First-principles data

formula, symmetry, method, result
Pb2SbTaO6, No. 123, MACE-MPA-0 (machine-learned potential), unit cell volume (Z = 1) 148.4 Å³
Ir2Ni2GeSi3, No. 6, PET-OMat-S (machine-learned potential), unit cell volume 111.5 Å³; number of atoms in the cell 8; volume per atom 13.94 Å³
NiSe, P4/nmm, r2SCAN+rVV10, unit cell volume 71.08 Å³; number of formula units Z 2; volume per atom 17.77 Å³
GeSiC, No. 12, SevenNet-0 (machine-learned potential), unit cell volume (12 atoms) 175.9 Å³